r²SCAN predicts that Ba2SrZr2HfO9 (P-3m1) has a unit-cell volume (15 atoms) of 218.1 Å³ and a volume per atom of 14.54 Å³.